{"compound": "hcp yttrium", "space_group": "P6_3/mmc", "method": "DFT-PBEsol", "volume of the conventional unit cell [Å³]": 62.53, "number of atoms in the cell": 2}
{"compound": "orthorhombic InAl4P4As", "space_group": "Imm2", "method": "MACE-MPA-0 (machine-learned potential)", "unit-cell volume [Å³]": 444.5, "number of formula units Z": 2}
{"compound": "delta-YH2", "space_group": "Fm-3m", "method": "revTPSS", "cell volume V [Å³]": 139.8, "number of formula units Z": 4, "volume per atom [Å³]": 11.65}
{"compound": "orthorhombic BaLaMnF7", "space_group": "Pna2_1", "method": "r2SCAN+U", "cell volume V [Å³]": 580.4, "number of atoms in the cell": 40, "volume per atom [Å³]": 14.51}
{"compound": "monoclinic Ba2SrIn2As2P2", "space_group": "Cm", "method": "DFT-r2SCAN", "unit-cell volume (Z = 2) [Å³]": 529.3, "volume per atom [Å³]": 29.40}
{"compound": "monoclinic La7PmBi7IO32", "space_group": "P2", "method": "DFT-r2SCAN", "unit cell volume (Z = 1) [Å³]": 709.0}
{"compound": "trigonal GaAlBi2", "space_group": "P3m1", "method": "r2SCAN+SOC", "unit cell volume [Å³]": 129.3, "number of atoms in the cell": 4}
{"compound": "K2WCuF6", "space_group": "Fm-3m", "method": "DFT-PBEsol", "conventional cell volume [Å³]": 599.8, "number of formula units Z": 4}